Simulation summary

compound  space group  case  method  remark  result
Al3GaN4  Cm  N vacancy, Wyckoff site 2a, x = 0.44, y = 0, z = 0.76  r2SCAN with HSE06 band edges  -  (0/-) acceptor level above the valence band 4.29 eV; (0/-) acceptor level below the conduction band 0.60 eV
Al3Ni2Ti3  P-62m  -  r2SCAN  -  CIELAB lightness L* 81; redness (a*) 1; color parameter b* 3; chroma C* 4
SnAl2PtO6  R3  -  r2SCAN  -  formation energy from the elements -1.9 eV atom⁻¹
Al2HgGe2O6  P-31m  -  HSE06  without LO-TO splitting  highest Γ-point phonon frequency 814 cm⁻¹
Lu0.75Tb0.25VO4  I41/amd  random-alloy phase  HSE06  4f levels left out  theoretical band gap bowing parameter 0.02 eV
Ti2BiAs  R-3m  -  HSE06  -  Debye temperature from elastic constants 318.5 K
Pd8CuGe2  Immm  -  r2SCAN  -  electrical resistivity due to phonon scattering at 300 K in the direction of highest conductivity (r²SCAN plus any spin-orbit coupling correction) 10.71 μΩ-cm
UYBa2O6  I4/m  -  HSE06  -  theoretical E_gap 3.9 eV